Simulation summary

formula  symmetry  system  method  remark  result
C2H5N4O3PZn  P21/c, no. 14  -  r2SCAN+rVV10  -  elastic constant (C44) 13.0 GPa; elastic constant (C55) 13.0 GPa; elastic constant (C66) 13.7 GPa; elastic constant (C15) -4.3 GPa; elastic constant (C25) 1.3 GPa; elastic constant (C35) -9.7 GPa
NbW2SeS4Cl  R3m, no. 160  -  r2SCAN+rVV10  -  bulk modulus 56 GPa
InSbSe  P21/m, no. 11  -  r2SCAN+rVV10  -  volume 30.6 Å³/atom
Na2ZrSnSe4  P2/m, no. 10  -  r2SCAN+rVV10  -  nearest neighbours (Zr–Se) 2.69 Å; nearest neighbours (Sn–Se) 2.90 Å; nearest neighbours (Na–Se) 2.92 Å
TmHg  Pm-3m, no. 221  (1 1 0) surface plane, thickness t = 5.2 Å  DFT-r2SCAN  -  largest spin moment on one atom 1.421 μB
Cu3O2(AsO4)  Cmc21, no. 36  -  r2SCAN and HSE06  -  elastic constant (C11) 198 GPa; elastic constant (C12) 31.6 GPa; elastic constant (C13) 65.4 GPa; elastic constant (C22) 56.2 GPa; elastic constant (C23) 18.8 GPa; elastic constant (C33) 177 GPa
monolayer MoTeSe stacked on monolayer MoSSe  -  -  r2SCAN+rVV10 with HSE06 band edges  this method failed a lab check: barrier for holes  hole barrier from the lower sheet into the upper 0.164 eV
Hf3N  R-3c, no. 167  (01-12) surface plane  DFT-r2SCAN  -  work function 3.83 eV